Q: What does r2SCAN+rVV10 give for rhombohedral C$_{12}$H$_{24}$B$_{2}$F$_{8}$Na$_{5}$NdO$_{21}$ (R32)?
A: The average atomic basin volume of fluorine from Bader analysis is 15.6 Å^3.

Task: estimate the r2SCAN+rVV10 result for monoclinic C$_{9}$H$_{8}$Br$_{2}$O (P2$_{1}$/c).
Answer: average atomic basin volume of carbon from Bader analysis 9.6 Å^3, average atomic basin volume of hydrogen from Bader analysis 5.7 Å^3, average atomic basin volume of oxygen from Bader analysis 15.4 Å^3 and average atomic basin volume of bromine from Bader analysis 36.2 Å^3

Q: What does r2SCAN give for PdPtCuAg (R3m)?
A: The average atomic basin volume of palladium from Bader analysis is 15.8 Å^3, the average atomic basin volume of platinum from Bader analysis is 17.0 Å^3, the average atomic basin volume of copper from Bader analysis is 11.3 Å^3 and the average atomic basin volume of silver from Bader analysis is 15.0 Å^3.

Q: What does r2SCAN+rVV10 give for tetragonal GaHg$_{2}$CuTe$_{4}$ (I$\bar{4}$)?
A: The average atomic basin volume of copper from Bader analysis is 17.0 Å^3, the average atomic basin volume of mercury from Bader analysis is 29.2 Å^3, the average atomic basin volume of gallium from Bader analysis is 18.4 Å^3 and the average atomic basin volume of tellurium from Bader analysis is 37.6 Å^3.